At the GGA-PBEsol level, PbMgSe2 (space group R-3m) (P-1 order with 50% unlike pairs) shows a ΔE relative to the C2/m configuration of -17.86 meV/atom.